DFT results

With SevenNet-l3i5 (machine-learned potential), we obtain for LaAuO3 [Ama2] a lowest zone-centre optic mode frequency (negative when imaginary) of 83.09 cm⁻¹.
With DFT-PBEsol, we obtain for W3Te4 [P63/m] (+3% uniaxial strain along [1-100], other dimensions held) (remark: without LO-TO splitting) a top zone-centre optical mode of 205 cm⁻¹.